Compound, Symmetry, Method, Result
LaFe2Al3 intermetallic, P6/mmm, r2SCAN, unscreened Drude plasma energy 3.92 eV; lowest unscreened intraband plasma energy over electric-field directions 3.79 eV; lowest volume plasmon energy Ep 14.33 eV; solar absorptance at zero transmittance 46 %; T_lum (film thickness 10 nm) 23 %; width of the photon-energy range with hyperbolic dispersion 0.00 eV
AgAuZn6, P-6m2, r2SCAN, ΔEf -0.09 eV per atom